Compound, Functional, Remark, Result
a-SiO2-CaO-ZrO2 (molar ratio 58:33:9), r2SCAN+rVV10, a learned potential made the glass; this method failed its lab check; its conductivities tend to be low, Allen-Feldman thermal conductivity (600 K) 0.933 W/(m K)
a-Si0.94Y0.06O1.09N0.59, r2SCAN+rVV10, a learned potential made the glass; this method failed its lab check; its conductivities tend to be low, Allen-Feldman thermal conductivity (600 K) 1.27 W/(m K)
amorphous Si77Zn23 oxide, r2SCAN+rVV10, a learned potential made the glass; the cells have voids; this method failed its lab check; its conductivities tend to be low, Allen-Feldman thermal conductivity (600 K) 0.955 W/(m K)
a-Y2O3-SiO2-Lu2O3-HfO2 (molar ratio 29.7:31.9:15.2:23.2), r2SCAN+rVV10, a learned potential made the glass; this method failed its lab check; its conductivities tend to be low, Allen-Feldman thermal conductivity (600 K) 0.799 W/(m K)
a-Si0.87Al0.13O1.36N0.38, r2SCAN+rVV10, a learned potential made the glass; this method failed its lab check; its conductivities tend to be low, Allen-Feldman thermal conductivity (100 K) 0.445 W/(m K); Allen-Feldman thermal conductivity (150 K) 0.652 W/(m K); Allen-Feldman thermal conductivity (200 K) 0.802 W/(m K); Allen-Feldman thermal conductivity (250 K) 0.913 W/(m K); Allen-Feldman thermal conductivity (400 K) 1.11 W/(m K); Allen-Feldman thermal conductivity (500 K) 1.19 W/(m K)
amorphous Sb29Ge10Se61, r2SCAN+rVV10, a learned potential made the glass; this method failed its lab check; its conductivities tend to be low, Allen-Feldman thermal conductivity (600 K) 0.163 W/(m K)
a-N5Si95 (2.368 g/cc), r2SCAN+rVV10, a learned potential made the glass; this method failed its lab check; its conductivities tend to be low, Allen-Feldman thermal conductivity (100 K) 0.461 W/(m K); Allen-Feldman thermal conductivity (150 K) 0.612 W/(m K); Allen-Feldman thermal conductivity (200 K) 0.697 W/(m K); Allen-Feldman thermal conductivity (250 K) 0.747 W/(m K); Allen-Feldman thermal conductivity (400 K) 0.814 W/(m K); Allen-Feldman thermal conductivity (500 K) 0.831 W/(m K)
a-Al2O3-HfO2-SiO2 (molar ratio 30.7:45.8:23.5), r2SCAN+rVV10, a learned potential made the glass; this method failed its lab check; its conductivities tend to be low, Allen-Feldman thermal conductivity (100 K) 0.368 W/(m K); Allen-Feldman thermal conductivity (150 K) 0.539 W/(m K); Allen-Feldman thermal conductivity (200 K) 0.673 W/(m K); Allen-Feldman thermal conductivity (250 K) 0.774 W/(m K); Allen-Feldman thermal conductivity (400 K) 0.948 W/(m K); Allen-Feldman thermal conductivity (500 K) 1.01 W/(m K)
a-In2O3-SnO2-SiO2 (molar ratio 38.9:36.1:25), r2SCAN+rVV10, a learned potential made the glass; this method failed its lab check; its conductivities tend to be low, Allen-Feldman thermal conductivity (100 K) 0.404 W/(m K); Allen-Feldman thermal conductivity (150 K) 0.524 W/(m K); Allen-Feldman thermal conductivity (200 K) 0.605 W/(m K); Allen-Feldman thermal conductivity (250 K) 0.661 W/(m K); Allen-Feldman thermal conductivity (400 K) 0.748 W/(m K); Allen-Feldman thermal conductivity (500 K) 0.775 W/(m K)
a-B52C48 (2.981 g/cc), r2SCAN+rVV10, a learned potential made the glass; the glass is under strong stress; this method failed its lab check; its conductivities tend to be low, Allen-Feldman thermal conductivity (100 K) 0.476 W/(m K); Allen-Feldman thermal conductivity (150 K) 0.924 W/(m K); Allen-Feldman thermal conductivity (200 K) 1.37 W/(m K); Allen-Feldman thermal conductivity (250 K) 1.75 W/(m K); Allen-Feldman thermal conductivity (400 K) 2.53 W/(m K); Allen-Feldman thermal conductivity (500 K) 2.82 W/(m K)
"an amorphous solid of 12.5% H, 87.5% Si by atoms, at 2.4 g/cm³", r2SCAN+rVV10, a learned potential made the glass; this method failed its lab check; its conductivities tend to be low, Allen-Feldman thermal conductivity (600 K) 0.769 W/(m K)
"a-In2O3-ZnO-SnO2 (43.2 mol% ZnO and 12.9 mol% SnO2, balance In2O3)", r2SCAN+rVV10, a learned potential made the glass; this method failed its lab check; its conductivities tend to be low, Allen-Feldman thermal conductivity (100 K) 0.461 W/(m K); Allen-Feldman thermal conductivity (150 K) 0.601 W/(m K); Allen-Feldman thermal conductivity (200 K) 0.696 W/(m K); Allen-Feldman thermal conductivity (250 K) 0.760 W/(m K); Allen-Feldman thermal conductivity (400 K) 0.855 W/(m K); Allen-Feldman thermal conductivity (500 K) 0.883 W/(m K)
a-Ge38As31Se31, r2SCAN+rVV10, a learned potential made the glass; this method failed its lab check; its conductivities tend to be low, Allen-Feldman thermal conductivity (600 K) 0.209 W/(m K)
a-Se42Ge34Te24, r2SCAN+rVV10, a learned potential made the glass; this method failed its lab check; its conductivities tend to be low, Allen-Feldman thermal conductivity (600 K) 0.142 W/(m K)
a-HfO2-Al2O3-SiO2 (molar ratio 43.1:19.8:37.1), r2SCAN+rVV10, a learned potential made the glass; this method failed its lab check; its conductivities tend to be low, Allen-Feldman thermal conductivity (100 K) 0.344 W/(m K); Allen-Feldman thermal conductivity (150 K) 0.490 W/(m K); Allen-Feldman thermal conductivity (200 K) 0.599 W/(m K); Allen-Feldman thermal conductivity (250 K) 0.681 W/(m K); Allen-Feldman thermal conductivity (400 K) 0.825 W/(m K); Allen-Feldman thermal conductivity (500 K) 0.874 W/(m K)
a-Te39Ge36S25, r2SCAN+rVV10, a learned potential made the glass; this method failed its lab check; its conductivities tend to be low, Allen-Feldman thermal conductivity (600 K) 0.145 W/(m K)
amorphous Si88Al12 oxynitride with 66% N, r2SCAN+rVV10, a learned potential made the glass; this method failed its lab check; its conductivities tend to be low, Allen-Feldman thermal conductivity (600 K) 1.66 W/(m K)
a-Se70Ge18Te12, r2SCAN+rVV10, a learned potential made the glass; this method failed its lab check; its conductivities tend to be low, Allen-Feldman thermal conductivity (600 K) 0.127 W/(m K)
a-Ge44As26Se20Te10, r2SCAN+rVV10, a learned potential made the glass; this method failed its lab check; its conductivities tend to be low, Allen-Feldman thermal conductivity (600 K) 0.200 W/(m K)
a-Si0.69H0.31 (1.891 g/cc), r2SCAN+rVV10, a learned potential made the glass; this method failed its lab check; its conductivities tend to be low, Allen-Feldman thermal conductivity (600 K) 0.532 W/(m K)
a-Si0.85Ca0.15O0.7N0.76, r2SCAN+rVV10, a learned potential made the glass; this method failed its lab check; its conductivities tend to be low, Allen-Feldman thermal conductivity (600 K) 1.32 W/(m K)
amorphous HfO2-doped Y2O3 (13.1 mol% HfO2), r2SCAN+rVV10, a learned potential made the glass; this method failed its lab check; its conductivities tend to be low, Allen-Feldman thermal conductivity (100 K) 0.501 W/(m K); Allen-Feldman thermal conductivity (150 K) 0.684 W/(m K); Allen-Feldman thermal conductivity (200 K) 0.803 W/(m K); Allen-Feldman thermal conductivity (250 K) 0.880 W/(m K); Allen-Feldman thermal conductivity (400 K) 0.991 W/(m K); Allen-Feldman thermal conductivity (500 K) 1.02 W/(m K)
amorphous C90Si10 at 3.235 g/cm³, r2SCAN+rVV10, a learned potential made the glass; this method failed its lab check; its conductivities tend to be low, Allen-Feldman thermal conductivity (600 K) 2.68 W/(m K)
amorphous Sb37Ge31Se32, r2SCAN+rVV10, a learned potential made the glass; this method failed its lab check; its conductivities tend to be low, Allen-Feldman thermal conductivity (600 K) 0.171 W/(m K)